Ba2MgBi2F2 [P4/nmm] / r2SCAN+rVV10 / total magnetic moment per formula unit: 0.00 μB
LaTe2 [P-62m] / GGA-PBE / magnetic moment per formula unit: 0.00 μB
ZrTiSn [Pnma] / r²SCAN / total magnetization: 1.14 μB per formula unit
FrLiAm2O4 [Cmcm] / r²SCAN / magnetic moment: 12.0 μB per formula unit
Co2AgPd [P-6m2] / GGA-PBEsol (remark: another spin order may be lower) / total spin moment: 3.93 μB/formula unit
Th3Pd2Al7 [R-3m] / r²SCAN / magnetic moment per formula unit: 0.00 μB
BaZrRh5As2 [P4/mmm] / GGA-PBE / total spin moment: 0.00 μB/formula unit
CoNi3Se4 [P-43m] / rVV10 / total spin moment: 1.44 μB/formula unit
KC3H3O4N2·H2O [Pnnm] / r²SCAN / total magnetization: 0.00 μB per formula unit
ScVP2O8 [C2/m] / GGA-PBEsol (remark: other calculations of this phase find no net moment) / net moment: 2.00 μB/formula unit
PtCo3SnS2 [R-3m] / GGA-PBEsol (remark: another spin order may be lower) / magnetic moment: 2.65 μB per formula unit
spinel CdAl2O4 [Fd-3m] / r2SCAN+rVV10 / magnetic moment: 0.00 μB per formula unit
Mg4Co2SiO8 [I4/mmm] / r2SCAN+U / total magnetic moment: 0.00 μB/formula unit
MnAu5 [Cmmm] / BEEF-vdW (remark: other calculations of this phase find no net moment) / magnetic moment per formula unit: 4.30 μB
CuSbSe2 [Cmc21] / r2SCAN+rVV10 / total spin moment: 0.00 μB/formula unit
CdMnSn [P4/nmm] / HISS (remark: not the ground state) / magnetic moment: 0.00 μB/formula unit
zircon-type ScPO4 [I41/amd] / r²SCAN / magnetic moment: 0.00 μB/formula unit
Pb2Cu2Cr2TeS5 [Pm] / SCAN+rVV10 (remark: another spin order may be lower) / net magnetic moment: 6.0 μB per formula unit
Cs2CoH4 [I4/mmm] / HSE (remark: another spin order may be lower) / net moment: 1.00 μB/formula unit
Nb48NiSi15 [P1] / r²SCAN / total magnetic moment per formula unit: 0.00 μB
CsSbO3 [Fd-3m] / r²SCAN / net moment: 0.00 μB/formula unit
MgBe2S3 [Cc] / HSE / total spin moment: 0.00 μB/formula unit
La6Ir2Al [Immm] / r²SCAN / total spin moment: 0.00 μB/formula unit
Ge2SiSe6 [I-42d] / r2SCAN+rVV10 / magnetic moment: 0.00 μB/formula unit